First-principles data

r2SCAN with spin-orbit coupling in second variation gives tetragonal technetium iron boride (Tc2FeB2) (No. 127) an orbital contribution μL to the moment of the most magnetic atom in r²SCAN of 0.064 μB.